Calculated properties

compound, symmetry, case, method, remark, result, observed
PdCu₂, C2/m, [100] axis strained uniaxially by -1.2%, DFT-PBEsol, -, lowest optical-branch frequency at the BZ center (negative for an imaginary mode) 110.4 cm⁻¹, -
Rh₅Sb, Cmmm, -, DFT (r2SCAN), -, Rh 4d partial density of states at the Fermi level per eV per Rh atom 1.18; Sb 5s partial density of states at the Fermi level per eV per Sb atom 0.064; Sb 5p partial density of states at the Fermi level per eV per Sb atom 0.11, -
LaEu₂TaO₆, C2/m, -, DFT (r2SCAN), -, me* along b 0.59 m_e; effective mass mn* for electrons 3° away from the c axis 0.67 m_e; me* (3° from a*) 1.2 m_e, -
ScTaIr₂Sb₂, Pmn2₁, -, HSE06 with spin–orbit coupling, -, equilibrium electron-hole pair density of the undoped crystal at 600 K 9.9e+14 per cm³; equilibrium electron-hole pair density of the undoped crystal at 900 K 7.7e+16 per cm³, -
Bi₂₅FeO₃₉, P1, -, hybrid DFT (HSE06), -, theoretical Eg^SOC 3.11 eV, -
alpha-quartz SiO2, P3221, C on O's site next to Mg on Si's site, hybrid DFT (HSE06), C_O–Mg_Si(+1) may not be converged, (+/0) donor level above the valence band 4.44 eV; (+/0) donor level below the conduction band 3.34 eV, -
K₂CoCl₄F₂, C2/m, -, r²SCAN+U shifted to the HSE06 gap, -, long-wavelength refractive index 1.93; high-frequency dielectric constant 3.73; refractive index at 589 nm 2.25; long-wavelength birefringence 0.370; birefringence Δn at 589 nm 0.751; photon energy at which the direct absorption coefficient reaches 1 μm⁻¹ 1.96 eV, -
PbAlO(AsO₄), C2/c, -, r²SCAN with spin–orbit coupling, -, spin splitting of the valence band 0.00 meV; valence-band spin-splitting strength αv 0.00 eV Å; CB spin splitting 0.00 meV; CB spin-splitting coefficient α 0.00 eV Å, -
Sn₃(PO₄)₂, C2/c, -, DFT (r2SCAN), -, energy above hull (E_hull) 23 meV/atom; crystal binding energy relative to isolated atoms 4.99 eV/atom; ρ_calc 4.38 g/cm3; formation energy with SOC -1.963 eV/atom, Sn3(PO4)2 (amorphous): density 3.823 g/cm³ (290 K)
CaAl2SiO6, Cc, -, DFT (r2SCAN), signs depend on the cell's orientation, electronic contribution to the electro-optic coefficient r11 -0.30 pm/V; electronic contribution to the electro-optic coefficient r13 -0.19 pm/V; electronic contribution to the electro-optic coefficient r51 -0.18 pm/V; electronic contribution to the electro-optic coefficient r62 0.07 pm/V; electronic contribution to the electro-optic coefficient r23 0.07 pm/V; electronic contribution to the electro-optic coefficient r31 0.04 pm/V, -
ordered Mg₀.₅Cd₀.₅Br₂, C2/m, -, r²SCAN+rVV10 shifted to the HSE06 gap, -, photon energy at which the direct absorption coefficient reaches 1 μm⁻¹ 4.58 eV; theoretical E_onset − Eg 0.23 eV; photon energy at which the direct absorption coefficient reaches 10 μm⁻¹ 5.23 eV; coefficient of direct absorption for 589 nm light 0.00 per μm; ideal solar conversion efficiency of a 0.5 micron thick PV cell without phonon-assisted absorption 0.0 %, -
Al(001) on PtSi(210) (MnP structure), -, -, r²SCAN+rVV10, this method failed its lab check, reversible work per unit area to separate the interface into two free surfaces 2.33 J/m²; work of adhesion (capped at twice the metal surface energy) 2.33 J/m²; wetting angle θ 19 degrees, -
RbKAl₂Ta₂O₆F₆, Cm, -, DFT (r2SCAN), -, ρ_calc 4.81 g/cm3; E_compound − E_competing phases 31 meV/atom; crystal binding energy relative to isolated atoms 5.94 eV/atom, -
HfTi₆In, Amm2, -, DFT (r2SCAN), -, energy above hull (E_hull) 82 meV/atom; crystal binding energy relative to isolated atoms 4.63 eV/atom; ρ_calc 6.51 g/cm3, -
Ca₃CrN₃, Cmcm, -, DFT (r2SCAN), -, average on-site plus induced spin moment μs per Cr 1 μB, -
TiCu₂Al, P6₃/mmc, -, r²SCAN+D3(BJ)-ATM, -, enthalpy of formation -0.28 eV/atom, -